Calculated properties

When CuMn₂(PO₄)₃ [P-1] is calculated with r2SCAN+U and PBEsol+U, the band center of the strongest IR absorption is 974 cm-1, the intensity of the strongest infrared line is 4172 km/mol, the total infrared absorption intensity is 20965 km/mol and the maximum polar-mode LO frequency ω_LO is 1246 cm-1.
When Ca₂PbO₄ [Pbam] is calculated with r²SCAN, the band center of the strongest IR absorption is 311 cm-1, the intensity of the strongest infrared line is 1639 km/mol, the total infrared absorption intensity is 4604 km/mol and the maximum polar-mode LO frequency ω_LO is 580 cm-1.
We ran r2SCAN and HSE06 on Nd2Tc2O7 [Fd-3m] and found that its band center of the strongest IR absorption is 380 cm-1, its intensity of the strongest infrared line is 7857 km/mol, its total infrared absorption intensity is 13527 km/mol and its maximum polar-mode LO frequency ω_LO is 691 cm-1.
We ran r2SCAN+rVV10 and r2SCAN on PtSeS [P21/m] and found that its band center of the strongest IR absorption is 281 cm-1, its intensity of the strongest infrared line is 184 km/mol, its total infrared absorption intensity is 377 km/mol and its maximum polar-mode LO frequency ω_LO is 330 cm-1.
When AlNb₃(AsO₄)₆ [R3] is calculated with r²SCAN, the band center of the strongest IR absorption is 758 cm-1, the intensity of the strongest infrared line is 9373 km/mol, the total infrared absorption intensity is 43709 km/mol and the maximum polar-mode LO frequency ω_LO is 1050 cm-1.
When Sr2CrTaO6 [I4/m] is calculated with r2SCAN+U and HSE06, the band center of the strongest IR absorption is 584 cm-1, the intensity of the strongest infrared line is 3357 km/mol, the total infrared absorption intensity is 12033 km/mol and the maximum polar-mode LO frequency ω_LO is 781 cm-1.
We ran r2SCAN+U and HSE06 on FeTiF₆ [P-1] and found that its band center of the strongest IR absorption is 554 cm-1, its intensity of the strongest infrared line is 1027 km/mol, its total infrared absorption intensity is 3814 km/mol and its maximum polar-mode LO frequency ω_LO is 718 cm-1.
We ran r2SCAN and HSE06 on Sr₂SmCu₂TaO₈ [P4/mmm] and found that its band center of the strongest IR absorption is 672 cm-1, its intensity of the strongest infrared line is 3043 km/mol, its total infrared absorption intensity is 14454 km/mol and its maximum polar-mode LO frequency ω_LO is 786 cm-1.